First-principles data

[DFT (r2SCAN)] Y4Ru2Pd [R-3m]: ħω_p (intraband, unscreened) = 3.30 eV, lowest of the three principal unscreened plasma energies = 2.96 eV, lowest plasmon energy ħω_pl = 10.97 eV, −ε′/ε″ (633 nm) = 0.32, solar absorptance at zero transmittance = 41 %, visible light transmittance of a 10 nm film = 27 %
[HISS] Pt5GeP [P4/mmm], on the lattice of Pt5SnP: theoretical E_gap = 0.00 eV